Computed values

Rb₂PuI₄Cl₂ in No. 12 by r2SCAN+U => electric field gradient Vzz at Rb -1.23 ×10²¹ V/m², EFG asymmetry parameter η at the Rb site 0.54, unsigned quadrupole coupling constant (QCC) of Rb 3.98 MHz, highest ν_NQR(Rb) 2.09 MHz, electric field gradient Vzz at I 19.1 ×10²¹ V/m², EFG asymmetry parameter η at the I site 0.39
monoclinic HfO2 in P21/c, Mg on Hf's site next to Y on Hf's site by HSE06 hybrid DFT (remark: shallow levels aren't counted) => minimum stable charge -3 e
CdZnGe₂As₄ in No. 82 by r2SCAN meta-GGA => density-of-states mass of conduction electrons 0.031 m_e, effective density of states in the conduction band at 300 K 1.4e+17 cm^-3, energy separation to the next conduction band 1.17 eV, effective mass (holes) 0.34 m_e, hole density-of-states effective mass 0.55 m_e, valence band effective density of states Nv at 300 K 1e+19 cm^-3
K₃RhO₃ in No. 2 by HSE06 hybrid DFT => calculated bandgap 2.60 eV
Sc₂MoRh₅B₂ in No. 127 by r2SCAN meta-GGA => reflectance trough wavelength 660 nm, reflectivity at the dip 48 %
MgCdSi₂As₄ in No. 82, Mg vacancy, in the growth that favours it most by r2SCAN with HSE06 band edges (remark: further charges may be stable) => defect formation energy at mid-gap 1.25 eV
GaAlO₃ in No. 155, Ga interstitial by HSE06 hybrid DFT => (3+/1+) defect level above the top of the valence band 4.44 eV, (3+/1+) defect level below the bottom of the conduction band 1.59 eV
Sr₂AgGe in No. 11 by r2SCAN meta-GGA => interband contribution to ε2 at 0.5 eV 7.1, interband contribution to ε2 at 0.75 eV 9.1, interband contribution to ε2 at 1 eV 16, interband contribution to ε2 at 1.25 eV 15, interband contribution to ε2 at 1.5 eV 19, interband contribution to ε2 at 2 eV 14